1. Ba2 La1 O6 Th1 (P21/c, No. 14): r²SCAN unit cell volume (20 atoms) 369.0 Å³
2. Au3 Co2 (R-3m, No. 166): MACE-MPA-0 (machine-learned potential) unit cell volume (hexagonal axes, 15 atoms) 232.7 Å³, volume per atom 15.51 Å³
3. Hf4WN4 (I4/m): r²SCAN unit cell volume (Z = 2) 219.3 Å³, volume per atom 12.19 Å³
4. Ca1 P1 S1 Y1 (R3m, No. 160): PET-MAD-S 1.6 (machine-learned potential) unit cell volume (hexagonal axes, Z = 3) 282.0 Å³
5. ordered Hg0.25Zn0.75S (Cm, No. 8): PET-OMAD-S (machine-learned potential) unit cell volume 330.0 Å³, number of atoms in the cell 16
6. CaFeNiSi2 (F222): r²SCAN unit cell volume 900.5 Å³, number of atoms in the cell 60
7. Ta1 Ti3 V6 W2 (R3m, No. 160): HSE12s unit cell volume (hexagonal axes) 543.6 Å³, number of formula units Z 3
8. Ba3Zr2O7 (I4/mmm): HSE06 unit cell volume 382.8 Å³, number of atoms in the cell 24
9. Ti5Pt (C2/m): GGA-PBEsol unit cell volume (Z = 2) 190.8 Å³, volume per atom 15.90 Å³
10. VCrB7C (Pm): AM05 unit cell volume 72.32 Å³, number of formula units Z 1, volume per atom 7.232 Å³
11. Br4 Cl2 Re1 Tl2 (C2/m, No. 12): SevenNet-0 (machine-learned potential) (remark: not the ground state; doubtful: it relaxed to a cell whose proportions differ from the given one's by over 8%) unit cell volume (18 atoms) 612.2 Å³
12. hcp In (P63/mmc, No. 194): r²SCAN unit cell volume (2 atoms) 52.27 Å³, volume per atom 26.13 Å³
13. Cd5S3SeTe (Imm2): Stillinger-Weber (force field) unit cell volume 540.9 Å³, number of formula units Z 2
14. C4 Ce2 F1 Na3 O12 (P63/mmc, No. 194): r2SCAN+U unit cell volume 505.1 Å³, number of formula units Z 2, volume per atom 11.48 Å³
15. Co1 Cu2 O6 Se1 (P-1, No. 2): r2SCAN+U unit cell volume (Z = 2) 205.2 Å³
16. Ca3 Cu1 Zn8 (R3m, No. 160): r²SCAN unit cell volume (hexagonal axes) 649.4 Å³, number of atoms in the cell 36